Simulation summary

Formula; Method; Defect energy level relative to the valence band maximum [eV]; Radiative electron-capture coefficient Cn [10⁻¹³ cm³/s]
Zn–As in GaN; VASP (PBE+U); 1.087; 0.776